Formula, Symmetry, System, Method, Remark, Result
AlInN2 (100) [wurtzite (11-20)] on top of GaP (110), -, -, r²SCAN+rVV10, -, work of separation per unit area 1.29 J m-2; shortest interatomic distance across the interface 1.73 Å; interfacial dipole energy -0.624 eV
Zn3Pd2, No. 166, -, DFT-HSE06, -, "near-Fermi-level density of states (DOS, window half-width ≈ 0.2 eV) 0.153 states/eV per atom"
Ag2GeTeS2, No. 44, N_Te defect, r²SCAN+rVV10 with HSE06 band edges, -, acceptor level (0/-) above Ev 0.04 eV; acceptor level (0/-) below Ec 0.95 eV
film of P (010) on HgCdO2 (11-1), -, -, r²SCAN+rVV10 with HSE06 band edges, -, ΔEv (film relative to the substrate) 1.24 eV; ΔEc (film relative to the substrate) -0.22 eV
C34H32N2S2, No. 2, -, r²SCAN+rVV10, -, hull distance 207 meV atom⁻¹; cohesion energy 5.00 eV atom⁻¹; D_calc 1.34 g cm⁻³
ZnPd6Sb, No. 123, -, DFT-r2SCAN, "metallic, and in good metals electrons carry most of the heat", "bulk modulus divided by modulus of rigidity 3.75; vl 4.50 km/s; vt 2.00 km/s; mean sound speed 2.25 km/s; ΘD 270 K; κph,min 0.77 W m⁻¹ K⁻¹"
η-Zn3Ti3O, -, -, DFT-r2SCAN, -, surface energy of the most stable facet and termination 1.60 J m-2
AlCuMg2Se4, No. 121, (100) in-plane biaxial strain of -1.5%, DFT-HSE06, -, computed E_gap 2.75 eV
InSnCu2Au2, No. 107, -, DFT-PBEsol, -, lowest zone-center optical phonon frequency (negative if imaginary) 48.47 1/cm
Al2Se3, No. 9, "Ti_Al defect, 4a position with (x, y, z) = (0.03, 0.25, 0.5)", DD-RSH-CAM, -, donor level (+/0) below Ec 3.05 eV; acceptor level (0/-) above Ev 2.30 eV
CsAsOF4, P21/c, -, DFT-r2SCAN, -, elastic stiffness C11 24.3 GPa; elastic stiffness C12 13.7 GPa; elastic stiffness C13 14.4 GPa; elastic stiffness C22 25.5 GPa; elastic stiffness C23 13.5 GPa; elastic stiffness C33 40.6 GPa
Pd2NiNb3Ti6, No. 65, -, DFT-HSE06, -, "near-Fermi-level density of states (DOS, window half-width ≈ 0.4 eV) 0.744 states/eV per atom; highest zone-center phonon frequency of the computed cell 269.7 1/cm"
(001)-oriented Mo6Nb2Ti surface, No. 2, slab thickness = 15.1 Å, DFT (LDA), -, electron work function 3.83 eV
C7H12Ag3N3O6S, No. 2, -, r²SCAN+rVV10, -, hole effective mass along [010] 1.1 mₑ; hole band mass in a direction inclined at 9° to [100] 7.9 mₑ
LuRa2SbO6, No. 225, -, DFT-r2SCAN, -, electron band mass 0.34 mₑ
C8H8OS, No. 14, -, r²SCAN+rVV10, -, C 2p orbital occupancy per atom 2.8; barycentre of the filled part of the C 2p band referenced to the valence band edge Ev -5.21 eV; H 1s orbital occupancy per atom 0.7; barycentre of the filled part of the H 1s band referenced to the valence band edge Ev -5.56 eV; O 2p orbital occupancy per atom 4.6; barycentre of the filled part of the O 2p band referenced to the valence band edge Ev -3.01 eV